Calculated properties

[r²SCAN] tetragonal SrAuGa6 (space group P4/mmm, no. 123): V/N = 20.1 Å³ per atom
[r2SCAN+U] cubic Na6FeCl8 (space group Fm-3m, no. 225): Curie–Weiss temperature = -2.1 K
[HSE06] Tb3WO6(BO3) (space group P63), (10-10) surface, ending in O over O and O, from the bulk band edges (remark: 4f levels left out): surface ionization potential = 8.77 eV
[r²SCAN] orthorhombic RuIr2 (space group Immm, no. 71): DOS(EF) = 0.88 per eV per atom
[r²SCAN] rhombohedral TiV3C3 (space group R3m, no. 160): formation enthalpy = -0.62 eV atom⁻¹
[r2SCAN+rVV10] rhombohedral ScSiSe3 (space group R-3, no. 148): lattice vibrational free energy at 50 K = 37 meV atom⁻¹, lattice vibrational free energy at 100 K = 33 meV atom⁻¹, lattice vibrational free energy at 200 K = 15 meV atom⁻¹, lattice vibrational free energy at 298 K = -13 meV atom⁻¹, lattice vibrational free energy at 600 K = -141 meV atom⁻¹, lattice vibrational free energy at 1000 K = -369 meV atom⁻¹
[r²SCAN] KTlO2 (space group P63/mmc): elastic shear modulus = 32 GPa, modulus of elasticity = 86 GPa
[mBEEF] ZrRhPtPd (space group Pmmm): V/N = 15.4 Å³ per atom
[r2SCAN with HSE06 band edges] ScAlCO (space group P63mc), N on O's site, in the growth that favours it most: E_f(q = 0, EF = E_VBM) = 1.86 eV, E_f(q = -1, EF = E_VBM) = 1.89 eV
[r²SCAN] tetragonal FeRuAl2 (space group P4/mmm, no. 123): V/N = 12.9 Å³ per atom
[r²SCAN] monoclinic MnGa2AlS6 (space group C2/c, no. 15), absolute temperature 300 K: κL along a in a single 100 nm grain = 2.1 W/m-K, b-axis lattice thermal conductivity of a single 100 nm grain = 2.3 W/m-K, lattice contribution to the thermal conductivity along c within one grain of size 100 nm = 2.7 W/m-K
[r2SCAN+D4] LaAu4AgGa2 (space group R-3m): density of states within about 0.2 eV of the Fermi energy = 0.330 states/eV per atom
[r2SCAN with HSE06 band edges] amorphous Al2O3 covered by crystalline TiZrN2, with 2 interfacial O atoms per nm² (remark: a learned potential made the glass; doubtful): Schottky barrier Φp = 4.194 eV
[r²SCAN] (010)-oriented orthorhombic Ca3CrN3 surface (space group Cmcm, no. 63), top layer Ca, then Ca2N3 (remark: The ionisation energy lies outside the usual range, so it may be wrong): displacement of surface calcium atoms away from the middle of the slab = 0.09 Å
[HSE06] monoclinic Ca2MnGeO6 (space group P2_1/c, no. 14): computed lowest direct bandgap = 2.71 eV
[r²SCAN] rhombohedral RbIrS2 (space group R3m, no. 160): lowest zone-center optical phonon frequency (negative if imaginary) = 78.14 cm-1, mean high-frequency relative permittivity = 7.748, mean long-wavelength refractive index = 2.784
[r2SCAN shifted to the HSE06 gap] tetragonal strontium zirconium trioxide (space group P4mm, no. 99): zero-frequency electronic refractive index = 1.96, electronic dielectric constant = 3.85, index of refraction at 589 nm = 2.00, Δn (long-wavelength limit) = 0.003, Δn(589 nm) = 0.003, Vd = 39
[r2SCAN+U] tokyoite (Ba2MnV2O8(OH)): total magnetic moment per atom = 0.27 μ_B/atom
[r2SCAN+rVV10] cubic Ho2CdS4 (space group Fd-3m, no. 227): formation enthalpy = -1.96 eV atom⁻¹
[r2SCAN+D3(BJ)+SOC] C7BrF4N (space group Pna21), at 2 GPa: harmonic mean of the directional hole effective masses = 2.083 m_0
[r2SCAN+SOC] monoclinic NaSr2AlAs3 (space group C2/m, no. 12): spin splitting of the valence band = 0.00 meV, valence-band spin-splitting strength αv = 0.00 eV Å, magnitude of the conduction-band spin splitting = 0.00 meV, SOC-induced spin-splitting parameter α (conduction band) = 0.00 eV Å
[r²SCAN] cubic Ca3InN (space group Pm-3m, no. 221): R(450 nm) = 16 %, R(550 nm) = 26 %, R(633 nm) = 32 %, R(650 nm) = 31 %
[r²SCAN] monoclinic Ba2BiSbO6: formation enthalpy = -2.24 eV atom⁻¹
[r²SCAN] rhombohedral IrPd3Ga4 (space group R3, no. 146): ε2^inter(0.5 eV) = 56, ε2^inter(0.75 eV) = 29, ε2^inter(1 eV) = 16, ε2^inter(1.25 eV) = 18, ε2^inter(1.5 eV) = 19, ε2^inter(2 eV) = 16
[r²SCAN] tetragonal LaMgPd6 (space group P4/mmm, no. 123): worst-axis resistivity scaling figure of merit ρ0 × λ = 15.0 ×10⁻¹⁶ Ω m²
[HSE06+SOC] PtP2S6 (space group C2): intrinsic carrier density at 900 K = 3.9e+15 cm^-3
[r²SCAN] LaY2RhAl3Si2 (space group Amm2): real part ε1 of the complex permittivity for 633 nm light = 10, imaginary dielectric function ε2(633 nm) = 21
[r²SCAN] orthorhombic Cu3TaTe2S2 (space group Cmm2, no. 35): elastic shear modulus = 26 GPa, modulus of elasticity = 63 GPa
[r2SCAN+rVV10] monoclinic stannous iodide (space group C2/m, no. 12): electron effective mass parallel to the layers = 0.35 m_0, density-of-states mass of conduction electrons = 0.45 m_0, electron effective density of states (Nc) at room temperature = 7.6e+18 cm^-3, ΔE to next CB = 0.38 eV, effective mass (holes) = 0.71 m_0, effective hole mass in the layer plane = 0.64 m_0
[HSE06] hexagonal Ca5Ir3S12 (space group P-62m, no. 189): density of states within about 0.4 eV of the Fermi energy = 0.422 states/eV per atom
[r²SCAN] rhombohedral Sr7Al6ZrO18 (space group R-3, no. 148): V/N = 12.3 Å³ per atom
[GGA-PBEsol] tetragonal YPdGa2Al4 (space group P4/mmm, no. 123): V/N = 17.9 Å³ per atom